At the r2SCAN+rVV10 level, NbSe2I2 (No. 12) shows an electron affinity of an isolated layer of 4.12 eV, a layer thickness between outermost atomic planes of 4.37 Å, a center-to-center distance between adjacent layers in the bulk of 7.00 Å and a shortest distance between atoms in adjacent layers of 3.81 Å.